Y$_2$ZnTe (yttrium zinc telluride) (R-3m), spin-orbit: if heavy | the bands' velocities (r2SCAN, with PBEsol's spin-orbit correction) | Drude plasma frequency from r2SCAN, SOC-corrected where applicable: 3.35 eV